Computed values

RuIr3BeSi2 (space group Pnma) | DFT-r2SCAN | unit cell volume: 349.7 Å³ | number of formula units Z: 4
CuAu3Zn2 (space group Cmmm) | DFT-r2SCAN | unit cell volume (24 atoms): 365.0 Å³
InGaAlAsSb2 (space group P1) | DFT-r2SCAN | unit cell volume: 172.8 Å³ | number of atoms in the cell: 6
NaCaLaH6 (space group P3) | DFT-r2SCAN | unit cell volume (9 atoms): 114.0 Å³ | volume per atom: 12.66 Å³
Ge2OF2 (space group P42/nmc) | SevenNet-l3i5 (machine-learned potential) (remark: doubtful: it relaxed to a cell whose proportions differ from the given one's by over 8%) | unit cell volume: 357.0 Å³ | number of formula units Z: 4 | volume per atom: 17.85 Å³
chalcopyrite AgGaS2 (space group I-42d) | DFT-r2SCAN | unit cell volume (Z = 4): 344.3 Å³ | volume per atom: 21.52 Å³
BaMgC2O6 (space group R-3) | HSEsol | unit cell volume (hexagonal axes): 357.7 Å³ | number of atoms in the cell: 30 | volume per atom: 11.92 Å³
Mg2BeZn2Te5 (space group I-4m2) | PET-OMAD-S (machine-learned potential) | unit cell volume: 574.4 Å³ | number of atoms in the cell: 20
LiBaAgHfS4 (space group P-42c) | DFT-r2SCAN | unit cell volume (Z = 2): 391.5 Å³
BaCaGa4O8 (space group Imm2) | DFT-r2SCAN | unit cell volume (28 atoms): 391.2 Å³ | volume per atom: 13.97 Å³
Tl3YSb2S6 (space group C2/m) | r2SCAN+rVV10 | unit cell volume: 614.4 Å³ | number of formula units Z: 2
Co5PbGe (space group P4/mmm) | DFT (LDA) | unit cell volume: 88.36 Å³ | number of formula units Z: 1
PdNi4 (space group C2/m) | SevenNet-0 (machine-learned potential) | unit cell volume: 117.9 Å³ | number of formula units Z: 2 | volume per atom: 11.79 Å³
Ni2HfGa (space group Fm-3m) | HSEsol | unit cell volume (16 atoms): 214.2 Å³ | volume per atom: 13.39 Å³
Mg3Pb4S7 (space group R-3m) | DFT-PBEsol | unit cell volume (hexagonal axes, 42 atoms): 926.2 Å³
CrCoCuCd (space group P4/nmm) | DFT-PBEsol | unit cell volume: 106.5 Å³ | number of atoms in the cell: 8
Ta4CoNi3Si4 (space group Pmm2) | r2SCAN+rVV10 | unit cell volume (12 atoms): 178.5 Å³
NaAlGeO4 (space group Pna21) | DFT-r2SCAN | unit cell volume (28 atoms): 385.8 Å³
CsRbGeSe3 (space group C2/m) | r2SCAN+rVV10 | unit cell volume: 844.8 Å³ | number of atoms in the cell: 24
SrCoGe3 (space group I4mm) | DFT-r2SCAN | unit cell volume: 187.7 Å³ | number of formula units Z: 2 | volume per atom: 18.77 Å³
CoNi (space group R-3m) | TM | unit cell volume (hexagonal axes, Z = 3): 62.83 Å³
SrInGa (space group Imm2) | DFT-r2SCAN | unit cell volume: 320.8 Å³ | number of atoms in the cell: 12 | volume per atom: 26.73 Å³
V2NiPd9 (space group P4/mmm) | DFT-r2SCAN | unit cell volume: 172.9 Å³ | number of formula units Z: 1
wurtzite ZnTe (space group P63mc) | DFT-PBE | unit cell volume (Z = 2): 118.3 Å³